compound; symmetry; system; method; remark; result
molybdenite (molybdenum disulfide); P63/mmc, No. 194; Nb-vacancy pair (Nb_Mo–V_S); DFT-HSE06; -; "transition level above valence band (0/-1) 0.02 eV; transition level below conduction band (0/-1) 1.42 eV; transition level above valence band (-1/-2) 1.32 eV; transition level below conduction band (-1/-2) 0.11 eV"
Tl2Hg2PdCl8; C2/m, No. 12; electron carriers; HSE06 with spin–orbit coupling; -; "Seebeck coefficient at 900 K (doping 1e+18 per cm³) -742 μV/K; Seebeck coefficient at 900 K (doping 1e+19 per cm³) -543 μV/K; Seebeck coefficient at 900 K (doping 1e+20 per cm³) -344 μV/K; Seebeck coefficient at 900 K (doping 1e+21 per cm³) -135 μV/K"
Rb2K2Au2O; Immm, No. 71; -; DFT-HSE06; -; theoretical band gap 1.67 eV
ScVO3; R3c, No. 161; -; PET-OMat-S (machine-learned potential); -; "shear modulus (Hill average) 65.27 GPa; Young's modulus (Hill average) 175.3 GPa; highest zone-centre vibration of the computed cell 644.5 cm⁻¹; energy of mixing from V2O3 and Sc2O3 in the R-3c structure 2.611 meV/atom; Poisson's ratio (Hill average) 0.343; longitudinal speed of sound in a polycrystal 8.026 km/s"
RhTe6I3; R-3c, No. 167; -; r²SCAN+rVV10; -; "mean Bader charge (Rh) -0.12 e; mean Bader charge (Te) 0.19 e; mean Bader charge (I) -0.33 e"
CuAu2F8; P21/c, No. 14; Au–Cu exchange defect, charge: 0; DFT-r2SCAN; -; energy to exchange two nearby atoms 1.40 eV
amorphous Al51B49 oxide; -; -; r²SCAN+rVV10; "a learned potential made the glass; this method failed its lab check; its conductivities tend to be low"; "Allen-Feldman thermal conductivity at 300 K 0.923 W/(m K); thermal diffusivity at 300 K 0.440 mm²/s"
K2NaGaAs2; Ibam, No. 72; -; r²SCAN with spin–orbit coupling; -; "valence spin splitting 0.00 meV; valence spin splitting coefficient α 0.00 eV Å; conduction spin splitting 0.00 meV; conduction spin splitting coefficient α 0.00 eV Å"
PtRh2Cu; Cmmm, No. 65; -; HSE03; -; lowest optical phonon at the zone centre (negative if imaginary) 98.13 cm⁻¹
Ta4NbRu; P4/mmm, No. 123; -; DFT-r2SCAN; -; "mean Bader charge (Ta) 0.29 e; mean Bader charge (Nb) 0.11 e; mean Bader charge (Ru) -1.26 e"
NaCdSb; Pnma, No. 62; -; r²SCAN+rVV10; -; "energy above hull 10 meV/atom; cohesive energy 2.18 eV/atom; density 5.39 g/cm³; formation energy with spin-orbit coupling -0.424 eV/atom"
Sc6IrAs2; P-62m, No. 189; -; DFT-PBEsol; -; lowest optical phonon at the zone centre (negative if imaginary) 51.97 cm⁻¹
BaFeGaO4; Cmc21, No. 36; -; DFT-r2SCAN; -; "largest atomic moment 3.51 μB; magnetisation 0.00 T; lead of parallel spins over the best other order -344 meV per magnetic atom"
BaTiAsPS8; P3, No. 143; -; GLLB-SC; doubtful; electron effective mass 2.07 electron masses
LaAlWO6; P312, No. 149; -; DFT-r2SCAN; -; formation energy -3.07 eV per atom
AuPO4; C2/c; -; DFT-r2SCAN; -; "strongest infrared line 961 cm-1; strongest infrared line's intensity 1832 km/mol; total infrared intensity 5325 km/mol; highest polar longitudinal frequency 1115 cm-1"
SrLi2Al3; P6/mmm, No. 191; -; DFT-PBEsol; -; formation energy -0.19 eV per atom
La2MgSnO6; R-3; -; DFT-HSE06; -; theoretical band gap 5.98 eV
Ca6Bi2ON; Fm-3m; -; DFT-r2SCAN; metallic, and in good metals electrons carry most of the heat; "bulk over shear modulus 1.39; longitudinal sound speed 4.73 km/s; transverse sound speed 2.87 km/s; mean sound speed 3.17 km/s; Debye temperature 332 K; minimum lattice thermal conductivity 0.72 W/(m K)"
beta-silicon nitride; P63/m, No. 176; Al-Ti pair (Al_Si–Ti_Si); DFT-r2SCAN; -; lowest energy found relative to the nearest pair (charge -1, 3.89 Å apart) -0.10 eV
CoPt3; Pm-3m, No. 221; -; DFT-r2SCAN; -; "shear modulus 97 GPa; Young's modulus 257 GPa"
BaIn2Te4; I422; -; r²SCAN+rVV10; -; "shear modulus 15.6 GPa; Young's modulus 38.7 GPa; Poisson ratio 0.24; density 5.57 g/cm³; hydrostatic bulk modulus 24.6 GPa; universal anisotropy index 0.25"
ScGeSe3; Cmc21; electrons; r²SCAN with spin–orbit coupling; The undoped crystal's own electrons and holes change the coefficient by 10 μV/K or more up to 10²¹ per cm³ at 300 K, up to 10²¹ at 600 K and up to 10²¹ at 900 K, and the second set's often at heavier doping and lower temperature too. Those values, of which some even have their sign reversed, hang on the overlap, and on giving electrons and holes the same relaxation time. r2SCAN can close a real gap. HSE06 gives these bands no gap; "Seebeck coefficient at 300 K (doping 1e+18 per cm³) 0 μV/K; Seebeck coefficient at 300 K (doping 1e+19 per cm³) 0 μV/K; Seebeck coefficient at 300 K (doping 1e+20 per cm³) 0 μV/K; Seebeck coefficient at 300 K (doping 1e+21 per cm³) 1 μV/K"
LiTbSe2; R-3m; Mg on Li's site, in the growth that favours it most; r²SCAN with HSE06 band edges; further charges may be stable; formation energy with Fermi level in mid gap -0.88 eV
Hf3W2; R-3m, No. 166; -; DFT-PBEsol; -; bulk modulus 159 GPa
NaYbP2S6; P-1, No. 2; r²SCAN-relaxed geometry; DFT-HSE06; -; theoretical band gap 1.39 eV
lithium arsenide; P63/mmc, No. 194; -; DFT-r2SCAN; -; "mean on site force constant (Li) 46 N/m; mean on site force constant (As) 95 N/m"
BaY2Hf4Te12; C2/m; -; DFT-r2SCAN; -; magnetic moment 0.00 μB per atom
ScRhZn4; F-43m; (100) surface, ending in 2 Zn over Sc, from the bulk band edges; DFT-HSE06; -; surface ionization energy 4.26 eV
chalcopyrite BeSiAs2; I-42d, No. 122; -; diffusion Monte Carlo on cohesion (with LDA's fixed nodes); -; cohesive energy by diffusion Monte Carlo 3.78 eV per atom
Ce3Si2S8I; C2/c, No. 15; -; DFT-r2SCAN; -; "distance to the next valence band of its spin 0.00 eV; distance to the valence top of the other spin 0.02 eV"
WN; Pm-3m; -; DFT-r2SCAN; -; phonon energy below which half of the resistivity at 77 K lies 16 meV